DFT results

Calculations on Na3Fe(BO3)2 [P21/c] with r²SCAN+U yield a calculated lowest direct bandgap of 2.67 eV.

With DFT-HSE06, we obtain for Tl8Al6Si6O24ClF [P23] a calculated lowest direct bandgap of 4.72 eV.

Calculations on Na2BiScO4 [P2/m] with DFT-HSE06 yield a calculated lowest direct bandgap of 3.43 eV, a calculated E_gap with SO coupling of 2.84 eV and a calculated min. direct gap (incl. SOC) of 3.12 eV.

With DFT-HSE06, we obtain for CH10AlFN2O6P2 [Cmcm] a calculated lowest direct bandgap of 7.45 eV and a calculated E_gap with SO coupling of 7.34 eV.

Calculations on SrCaMg4BiSb3 [P21/m] with DFT-HSE06 yield a calculated lowest direct bandgap of 1.22 eV.

Calculations on La6GeTe7 [P21] with DFT-HSE06 yield a calculated lowest direct bandgap of 0.69 eV.

Calculations on CaYAsSe [R3m] with DFT-HSE06 yield a calculated lowest direct bandgap of 1.93 eV, a calculated E_gap with SO coupling of 0.96 eV and a calculated min. direct gap (incl. SOC) of 1.91 eV.

With DFT-HSE06, we obtain for NaSi2O4(OH)·H2O [Fdd2] a calculated lowest direct bandgap of 7.00 eV and a calculated E_gap with SO coupling of 6.98 eV.

With DFT-HSE06, we obtain for InGa2N3 [Cmc21] a calculated lowest direct bandgap of 2.20 eV and a calculated E_gap with SO coupling of 2.20 eV.

With r²SCAN+rVV10, we obtain for Cs3AuI2 [Immm] a calculated lowest direct bandgap of 3.65 eV and a calculated E_gap with SO coupling of 3.48 eV.

Calculations on Fr2NaTmCl6 [Fm-3m] with DFT-HSE06 (remark: 4f levels left out) yield a calculated lowest direct bandgap of 6.74 eV, a calculated E_gap with SO coupling of 6.64 eV and a calculated min. direct gap (incl. SOC) of 6.64 eV.

Calculations on Ba2SmInTe5 [Cmc21] with r²SCAN+rVV10, corrected for spin-orbit coupling (remark: 4f levels left out) yield a calculated lowest direct bandgap of 0.79 eV.

Calculations on Pb3TaF11 [Cmcm] with DFT-HSE06 yield a calculated lowest direct bandgap of 6.44 eV.

Calculations on SrSnF6 [R-3m] with DFT-HSE06 yield a calculated lowest direct bandgap of 7.27 eV, a calculated E_gap with SO coupling of 7.28 eV and a calculated min. direct gap (incl. SOC) of 7.28 eV.

Calculations on VReS4 [Pnma] with DFT-HSE06 yield a calculated lowest direct bandgap of 1.58 eV and a calculated E_gap with SO coupling of 1.21 eV.

Calculations on AgIO3 [Pca21] with rev-vdW-DF2 yield a calculated lowest direct bandgap of 2.22 eV. In experiments on it, the band gap is 3.4 eV (approximate value).

Calculations on CuMgMn4O8 [P1] with DFT-HSE06 yield a calculated lowest direct bandgap of 2.06 eV.

Calculations on PmY2In3Te6 [C2/m] with DFT-HSE06 (remark: 4f levels left out) yield a calculated lowest direct bandgap of 1.02 eV.

Calculations on LiBSe2 [P-4m2] with DFT-HSE06 yield a calculated lowest direct bandgap of 2.13 eV.

Calculations on NaAgCoBr4 [I-4] with DFT-HSE06 yield a calculated lowest direct bandgap of 3.66 eV.

Calculations on In2(CN2)3 [R-3c] with DFT-HSE06 yield a calculated lowest direct bandgap of 3.37 eV and a calculated E_gap with SO coupling of 3.37 eV.

Calculations on Ag2SiO3 [P212121] with DFT-HSE06 yield a calculated lowest direct bandgap of 2.02 eV.

With r²SCAN+rVV10, we obtain for KNaTe [Pnma] a calculated lowest direct bandgap of 2.66 eV.

With DFT-r2SCAN, we obtain for Zn4MnSe4S [Imm2] a calculated lowest direct bandgap of 2.07 eV.